First-principles data

- La3Zn3Ge2SbO14 (P321): r²SCAN unit cell volume (Z = 1) 314.6 Å³
- CoSnCl6 (R-3, #148): HSEsol unit cell volume (hexagonal axes, 24 atoms) 532.3 Å³, volume per atom 22.18 Å³
- ScInSi2O7 (Imma): GGA-PBEsol unit cell volume 412.5 Å³, number of formula units Z 4
- cubic rubidium fluorosilicate: GGA-PBEsol unit-cell volume 593.7 Å³, number of formula units Z 4, volume per atom 16.49 Å³
- ilmenite-type MgSnO3 (R-3): GGA-PBE conventional cell volume (hexagonal axes) 351.3 Å³, number of formula units Z 6
- Ta3Fe (Cmcm, #63): HSE cell volume (16 atoms) 256.8 Å³
- Eu2MgNpO6 (C2/m, #12): r2SCAN+U unit cell volume (20 atoms) 272.0 Å³
- NaBaSb (Pnma, #62): r2SCAN+rVV10 unit cell volume 414.0 Å³, number of formula units Z 4, volume per atom 34.50 Å³
- Li2AgAlB4 (R-3m, #166): r2SCAN+rVV10 volume of the unit cell (hexagonal axes) 250.6 Å³, number of atoms in the cell 24, volume per atom 10.44 Å³
- CoAu2In2 (P3m1, #156): r²SCAN unit cell volume (Z = 1) 96.17 Å³
- R-niobium(V) oxide: MACE-MPA-0 (machine-learned potential) volume of the conventional unit cell (Z = 2) 206.1 Å³
- Si2O(BO3)2 (Pnn2, #34): r2SCAN+rVV10 cell volume V (Z = 2) 269.7 Å³, volume per atom 12.26 Å³